Simulation summary

formula & space group & functional & result \\
\hline
ZnNi₉Fe₂ & #123 & r²SCAN with spin–orbit coupling & magnetocrystalline anisotropy energy -0.022 meV per magnetic atom; spin magnetization μ₀M 1.05 T \\
VInF₃ & #12 & r²SCAN with spin–orbit coupling & magnetocrystalline anisotropy energy 0.014 meV per magnetic atom \\